## LaMgAgSi2 in I-4m2
r²SCAN results
distance to the convex hull: 18 meV atom⁻¹
E_coh: 4.08 eV/atom
density of states at the Fermi level: 0.41 per eV per atom
γ_bare: 4.80 mJ/(mol K²)
theoretical density: 5.32 g/cc

## Ti2Ni4Cu3 in P-3m1
r²SCAN results
distance to the convex hull: 81 meV atom⁻¹
E_coh: 4.64 eV/atom
density of states at the Fermi level: 0.46 per eV per atom
γ_bare: 9.72 mJ/(mol K²)
theoretical density: 8.14 g/cc

## RuNF2 in P21/c
PET-MAD, harmonic, at constant volume, on a structure that the potential relaxed and DFT didn't results
constant-volume heat capacity CV at 298 K (MLIP, harmonic approximation): 76.0 J/(mol K)

## DyGa in Cmcm
r²SCAN results
50 K vibrational entropy: 11.6 J/(mol K)
100 K vibrational entropy: 33.6 J/(mol K)
200 K vibrational entropy: 63.8 J/(mol K)
298 K vibrational entropy: 82.8 J/(mol K)
600 K vibrational entropy: 117.0 J/(mol K)
1000 K vibrational entropy: 142.4 J/(mol K)

## Pd6ZnAs2 in C2/m
r²SCAN results
distance to the convex hull: 116 meV atom⁻¹
E_coh: 3.84 eV/atom
density of states at the Fermi level: 0.41 per eV per atom
γ_bare: 8.64 mJ/(mol K²)
theoretical density: 10.44 g/cc

## Nb2TaSiGe5 in C2
PBEsol+DMFT results
Sommerfeld coefficient γ: 11.016 mJ/(mol K²)

## Ba2PtP3 in P21/c
r2SCAN+rVV10 results
distance to the convex hull: 13 meV atom⁻¹
E_coh: 4.68 eV/atom
density of states at the Fermi level: 0.43 per eV per atom
γ_bare: 6.12 mJ/(mol K²)
theoretical density: 6.26 g/cc
ΔHf (incl. SOC): -1.133 eV/atom

## FeSnF6 in P-1
r2SCAN+U results
constant-volume heat capacity at 50 K: 36.8 J/(mol K)
constant-volume heat capacity at 100 K: 87.2 J/(mol K)
constant-volume heat capacity at 200 K: 143.2 J/(mol K)
constant-volume heat capacity at 298 K: 167.2 J/(mol K)
constant-volume heat capacity at 600 K: 190.4 J/(mol K)
constant-volume heat capacity at 1000 K: 196.0 J/(mol K)

## Y2NiRh2 in Immm
r²SCAN results
distance to the convex hull: 67 meV atom⁻¹
E_coh: 5.41 eV/atom
density of states at the Fermi level: 0.47 per eV per atom
γ_bare: 5.60 mJ/(mol K²)
theoretical density: 7.78 g/cc

## Ru9Pd7As48 in R-3
r2SCAN, quasi-harmonic to first order, at constant pressure, with the electrons' part, if any results
Cp(300 K) from r2SCAN: 1504 J/(mol K)

## Ir2Pt, slab model of the (010) surface, ~12 Å thick, outermost Ir replaced by Co
PBEsol+DMFT results
Sommerfeld coefficient γ: 25.320 mJ/(mol K²)

## Mg5CBi2 in Pnma
PET-OMat, harmonic, at constant volume, on a structure that the potential relaxed and DFT didn't results
constant-volume heat capacity CV at 298 K (MLIP, harmonic approximation): 180.0 J/(mol K)

## Na3Ni2PdO6 in C2/m
r2SCAN+U results
distance to the convex hull: 0.0 meV atom⁻¹
density of states at the Fermi level: 0.22 per eV per atom
γ_bare: 6.2 mJ/(mol K²)
theoretical density: 5.20 g/cc

## Sc5PtZn4 in P4/mmm
r²SCAN results
distance to the convex hull: 12 meV atom⁻¹
E_coh: 3.77 eV/atom
density of states at the Fermi level: 0.67 per eV per atom
γ_bare: 15.7 mJ/(mol K²)
theoretical density: 6.18 g/cc
ΔHf (incl. SOC): -0.595 eV/atom

## Y3Rh3In2Sn in Amm2
r²SCAN results
distance to the convex hull: 7 meV atom⁻¹
E_coh: 4.95 eV/atom
density of states at the Fermi level: 0.61 per eV per atom
γ_bare: 12.87 mJ/(mol K²)
theoretical density: 8.08 g/cc
ΔHf (incl. SOC): -0.870 eV/atom

## MnB in Cmcm, +3% biaxial strain parallel to (001), zero out-of-plane strain
PBEsol+DMFT results
Sommerfeld coefficient γ: 25.08 mJ/(mol K²)
lab value: unstrained MnB (Pnma): Sommerfeld coefficient 5.48 mJ/(mol K²)

## GdCoAl4Si2 in P4/mmm
r²SCAN results
distance to the convex hull: 14 meV atom⁻¹
E_coh: 4.48 eV/atom
density of states at the Fermi level: 0.21 per eV per atom
γ_bare: 3.92 mJ/(mol K²)
theoretical density: 4.72 g/cc

## Ni5Zn3 in Cmmm
r²SCAN results
distance to the convex hull: 28 meV atom⁻¹
E_coh: 3.62 eV/atom
density of states at the Fermi level: 0.66 per eV per atom
γ_bare: 12.40 mJ/(mol K²)
theoretical density: 9.01 g/cc

## NbRhP2 in Pnma
r²SCAN results
distance to the convex hull: 37 meV atom⁻¹
E_coh: 5.57 eV/atom
density of states at the Fermi level: 0.37 per eV per atom
γ_bare: 3.44 mJ/(mol K²)
theoretical density: 7.31 g/cc

## VNiSi in P-62m, double counting: fixed, bands: pbesol, kelvin: 600
PBEsol+DMFT at 600 K with a fixed double counting results
magnetic-ion PDOS normalized to the total DOS at the poorer DMFT gap edge (0 when the gap is absent or determined by a wide band): 0.00 %
electronic heat capacity coefficient by DMFT: 16.8 mJ/(mol K²)

## Sr2CaSn6 in C2/m
r²SCAN results
distance to the convex hull: 123 meV atom⁻¹
E_coh: 3.27 eV/atom
density of states at the Fermi level: 0.41 per eV per atom
γ_bare: 8.73 mJ/(mol K²)
theoretical density: 5.51 g/cc
ΔHf (incl. SOC): -0.463 eV/atom

## Bi2NiPtO8 in P2/m
r2SCAN+U results
distance to the convex hull: 63 meV atom⁻¹
density of states at the Fermi level: 0.02 per eV per atom
γ_bare: 0.6 mJ/(mol K²)
theoretical density: 9.13 g/cc
ΔHf (incl. SOC): -0.891 eV/atom

## LuCuO2 in P63/mmc
r²SCAN results
constant-volume heat capacity at 50 K: 23.2 J/(mol K)
constant-volume heat capacity at 100 K: 42.8 J/(mol K)
constant-volume heat capacity at 200 K: 68.0 J/(mol K)
constant-volume heat capacity at 298 K: 81.2 J/(mol K)
constant-volume heat capacity at 600 K: 94.0 J/(mol K)
constant-volume heat capacity at 1000 K: 97.6 J/(mol K)

## Sc2O2Se in P-3m1
GGA-PBEsol results
minimum optical phonon frequency ω_min at the Γ point (imaginary modes negative): 149.5 1/cm
mean linear expansion coefficient α at 300 K: 9.489 ×10⁻⁶ K⁻¹
α⊥c(300 K): 9.292 ×10⁻⁶ K⁻¹
linear thermal expansion coefficient parallel to the c axis at 300 K: 9.883 ×10⁻⁶ K⁻¹
Grüneisen coefficient at a temperature of 300 K: 1.606
isobaric heat capacity at 300 K: 104.50 J/(mol K)

## Ba4OBr6 in P63mc
r2SCAN+rVV10 results
constant-volume heat capacity at 50 K: 151 J/(mol K)
constant-volume heat capacity at 100 K: 221 J/(mol K)
constant-volume heat capacity at 200 K: 256 J/(mol K)
constant-volume heat capacity at 298 K: 266 J/(mol K)
constant-volume heat capacity at 600 K: 272 J/(mol K)
constant-volume heat capacity at 1000 K: 274 J/(mol K)

## VFeIrNi in Pmmm, -0.5% biaxial strain in the (001) plane
PBEsol+DMFT results
Sommerfeld coefficient γ: 15.036 mJ/(mol K²)

## CdI2-type HfTe2
r2SCAN+rVV10 results
heat capacity Cp at 300 K: 74.1 J/(mol K)
mass-specific heat capacity at 300 K: 0.171 kJ/(kg K)
electronic part of the specific heat: 0.3 J/(mol K)

## YSbOSe2 in P4/nmm
r2SCAN+rVV10 results
distance to the convex hull: 26 meV atom⁻¹
E_coh: 4.93 eV/atom
density of states at the Fermi level: 0.01 per eV per atom
γ_bare: 0.10 mJ/(mol K²)
theoretical density: 5.72 g/cc
ΔHf (incl. SOC): -1.850 eV/atom

## CaVRh2 in P4/mmm
r²SCAN results
distance to the convex hull: 48 meV atom⁻¹
E_coh: 4.78 eV/atom
density of states at the Fermi level: 0.43 per eV per atom
γ_bare: 4.04 mJ/(mol K²)
theoretical density: 7.44 g/cc

## a-Si–Se (41 at.% Si and 59 at.% Se)
r2SCAN+rVV10 results
remark: a learned potential made the glass
vibrational entropy (300 K): 3.91 k_B per atom
zero-point energy: 42.1 meV atom⁻¹

## IrCoGe2 in Fm-3m, (110)-oriented surface, 6.3 Å slab
PBEsol+DMFT results
Sommerfeld coefficient γ: 11.692 mJ/(mol K²)

## Ba6As3S in P21/c
r2SCAN+rVV10 results
distance to the convex hull: 101 meV atom⁻¹
E_coh: 3.99 eV/atom
density of states at the Fermi level: 0.33 per eV per atom
γ_bare: 7.8 mJ/(mol K²)
theoretical density: 4.59 g/cc